DFT results

DFT-HSE06 predicts that chlorine at the sulfur position in Zn4SSe2Te (Cm) (sublattice concentration 1/4) has a theoretical largest gap near EF of 1.978 eV and a theoretical HOMO-LUMO gap of 0.000 eV.